Task: estimate the r2SCAN meta-GGA result for BaC<sub>6</sub> (space group No. 194).
Answer: average Bader volume of Ba 33.5 Å3 and average Bader volume of C 8.7 Å3

Q: What does r²SCAN+rVV10 give for Cs<sub>2</sub>NpS<sub>2</sub>Cl<sub>2</sub> (space group No. 139)?
A: The average Bader volume of Cs is 38.3 Å3, the average Bader volume of Np is 18.9 Å3, the average Bader volume of S is 30.9 Å3 and the average Bader volume of Cl is 36.1 Å3.

Q: What does r2SCAN meta-GGA give for Y<sub>11</sub>Pd<sub>4</sub>Zn<sub>9</sub> (space group No. 65)?
A: The average Bader volume of Y is 16.9 Å3, the average Bader volume of Pd is 26.4 Å3 and the average Bader volume of Zn is 26.1 Å3.

Task: estimate the r2SCAN meta-GGA result for MgPd<sub>4</sub>Au (space group No. 65).
Answer: average Bader volume of Mg 5.3 Å3, average Bader volume of Pd 16.8 Å3 and average Bader volume of Au 20.5 Å3

Task: estimate the r2SCAN meta-GGA result for Ca<sub>2</sub>Pd<sub>3</sub>Sn<sub>5</sub> (space group No. 36).
Answer: average Bader volume of Ca 14.0 Å3, average Bader volume of Pd 23.2 Å3 and average Bader volume of Sn 24.9 Å3

Q: What does r²SCAN+rVV10 give for KMgScCl<sub>6</sub> (space group No. 163)?
A: The average Bader volume of K is 21.6 Å3, the average Bader volume of Mg is 5.5 Å3, the average Bader volume of Sc is 9.6 Å3 and the average Bader volume of Cl is 33.6 Å3.

Q: What does r2SCAN meta-GGA give for HfV<sub>2</sub>Ru<sub>5</sub>B<sub>2</sub> (space group No. 127)?
A: The average Bader volume of Hf is 11.6 Å3, the average Bader volume of V is 10.5 Å3, the average Bader volume of Ru is 16.4 Å3 and the average Bader volume of B is 7.1 Å3.

Task: estimate the r²SCAN+U result for Ac2MnCrO6 (space group Cmmm).
Answer: average Bader volume of Mn 7.2 Å3, average Bader volume of Cr 7.2 Å3, average Bader volume of Ac 19.9 Å3 and average Bader volume of O 11.7 Å3

Task: estimate the r2SCAN meta-GGA result for SrY<sub>3</sub>In<sub>2</sub> (space group No. 26).
Answer: average Bader volume of Sr 21.5 Å3, average Bader volume of Y 21.5 Å3 and average Bader volume of In 47.4 Å3

Task: estimate the r2SCAN meta-GGA result for In<sub>2</sub>Ga<sub>2</sub>Sn (space group No. 12).
Answer: average Bader volume of In 24.9 Å3, average Bader volume of Ga 20.4 Å3 and average Bader volume of Sn 28.2 Å3

Q: What does r2SCAN meta-GGA give for HfAuZn<sub>2</sub> (space group No. 63)?
A: The average Bader volume of Hf is 15.0 Å3, the average Bader volume of Au is 22.5 Å3 and the average Bader volume of Zn is 14.9 Å3.

Task: estimate the r²SCAN+rVV10 result for EuYbHg<sub>2</sub>Bi<sub>4</sub> (space group No. 107).
Answer: average Bader volume of Eu 20.8 Å3, average Bader volume of Yb 17.9 Å3, average Bader volume of Hg 27.2 Å3 and average Bader volume of Bi 32.4 Å3